Calculated properties

We ran r2SCAN on Y4CuGa (C2/c, No. 15) and found that its volume is 26.8 Å³ per atom.

When a Se atom occupying a P lattice site (SeP) in GeP2 (germanium diphosphide) (Pbam, No. 55) (Wyckoff site 4g, x = 0.16, y = 0.3, z = 0, growth conditions minimizing the defect's E_form) is calculated with r2SCAN+rVV10 with HSE06 band edges (remark: further charges may be stable), the formation energy with Fermi level in mid gap is 0.63 eV.

We ran r2SCAN with HSE06 band edges on interstitial H in IrSiS (P21/c) (in the growth that favours it most) (remark: further charges may be stable) and found that its formation energy with Fermi level in mid gap is 1.71 eV.

When Tl3Ac2NpS6 (C2/m, No. 12) is calculated with r2SCAN+rVV10, the calculated least direct gap is 1.64 eV and the calculated band gap with spin-orbit coupling is 1.33 eV.

We ran HSE06 on Sr2NpZrS6 (P2_1/c, No. 14) and found that its calculated least direct gap is 2.52 eV.

We ran r2SCAN on a neutral O monovacancy (VO) in cubic lanthanum sesquioxide (oxygen chemical potential at its upper limit) and found that its formation energy is 6.90 eV.

When conduction electrons in Sr3YRhO6 (R-3c, No. 167) is calculated with HSE06 with spin–orbit coupling, the Seebeck coefficient at 900 K (doping 1e+18 per cm³) is -852 μV/K, the Seebeck coefficient at 900 K (doping 1e+19 per cm³) is -653 μV/K, the Seebeck coefficient at 900 K (doping 1e+20 per cm³) is -455 μV/K and the Seebeck coefficient at 900 K (doping 1e+21 per cm³) is -257 μV/K.

When Mg2SiO4 (Fd-3m) is calculated with r2SCAN, the electrons per atom (filled shells, Si 3p) is 0.9, the band centre from the valence band top (filled shells, Si 3p) is -3.92 eV, the electrons per atom (filled shells, O 2p) is 5.4 and the band centre from the valence band top (filled shells, O 2p) is -2.15 eV.

We ran PBEsol on CuAuAg4 (C2/m) and found that its elastic Debye temperature is 219.3 K.

When CaMgBe4P4 (P-3m1, No. 164) is calculated with r2SCANh, the magnetic moment is 0.00 μB per atom.

We ran r2SCAN on La2PtAgZn (P2_1/m, No. 11) and found that its interband ε2 (0.5 eV) is 88, its interband ε2 (0.75 eV) is 57, its interband ε2 (1 eV) is 42, its interband ε2 (1.25 eV) is 29, its interband ε2 (1.5 eV) is 21 and its interband ε2 (2 eV) is 14.

When ordered CdSe0.5Te0.5 (I-42d, No. 122) (external pressure of 0.5 GPa) is calculated with HSE06, the calculated smallest direct gap is 1.438 eV.

When Ba3Si6O9N4 (P3, No. 143) is calculated with r2SCAN, the vibrational free energy (50 K) is 90 meV/atom, the vibrational free energy (100 K) is 88 meV/atom, the vibrational free energy (200 K) is 80 meV/atom, the vibrational free energy (298 K) is 65 meV/atom, the vibrational free energy (600 K) is -11 meV/atom and the vibrational free energy (1000 K) is -163 meV/atom.

When five-layered modulated Ni2MnGa martensite (C2/m, No. 12) is calculated with r2SCAN, the states at the Fermi level per eV per atom of its element (Ni 3d) is 0.30, the states at the Fermi level per eV per atom of its element (Mn 3d) is 0.26, the states at the Fermi level per eV per atom of its element (Ga 4s) is 0.040 and the states at the Fermi level per eV per atom of its element (Ga 4p) is 0.26.

We ran r2SCAN on KZn2(BO3)Cl2 (R32) (at 300 K) and found that its frequency below which heat is carried (50%) is 51 cm-1.

When Mn(SO4)2 (R3) is calculated with r2SCAN+U, the energy above hull is 46 meV/atom and the density is 3.07 g/cm³.

When conduction electrons in ordered Sr0.8Ca0.2O (I4/m, No. 87) is calculated with HSE06 with spin–orbit coupling, the highest power factor over relaxation time (300 K) is 11 ×10¹⁰ W/(m K² s), the highest power factor over relaxation time (600 K) is 30 ×10¹⁰ W/(m K² s) and the highest power factor over relaxation time (900 K) is 51 ×10¹⁰ W/(m K² s).

We ran TM on Hf4IrAu (P4/mmm) and found that its volume is 19.1 Å³ per atom.

When InS (indium(II) sulfide) (P6_3/mmc, No. 194) is calculated with r2SCAN+rVV10, the calculated Kane energy of the transition across the least direct gap is 2.83 eV.

When Ni4Rh4Cu (I4/mmm, No. 139) is calculated with r2SCAN, the magnetic moment is 0.79 μB per atom.

When a vanadium atom occupying a Zn lattice site in ZnSc2S4 (Fd-3m, No. 227) is calculated with r2SCAN with HSE06 band edges (remark: further charges may be stable), the zero phonon line (electron capture at charge +2) is 1.39 eV, the relaxation energy (electron capture at charge +2) is 0.39 eV, the mean phonon energy (electron capture at charge +2) is 44 meV, the lower bound on the Huang Rhys factor (electron capture at charge +2) is 8.9, the classical barrier to nonradiative capture (electron capture at charge +2) is 0.65 eV and the emission peak if radiative (electron capture at charge +2) is 1.00 eV.

When Mg3Ta6O11 (P-3m1, No. 164) is calculated with HSE06, the calculated band gap is 1.35 eV.

We ran r2SCAN on Rb3Ca2PbF9 (P-3m1, No. 164) and found that its mean Bader basin volume (Rb) is 27.8 Å³, its mean Bader basin volume (Ca) is 11.3 Å³, its mean Bader basin volume (Pb) is 20.5 Å³ and its mean Bader basin volume (F) is 17.6 Å³.

When Ba2Zn3Ga4Sn (P-4m2, No. 115) is calculated with r2SCAN, the reflectance (450 nm) is 59 %, the reflectance (550 nm) is 57 %, the reflectance (633 nm) is 54 % and the reflectance (650 nm) is 54 %.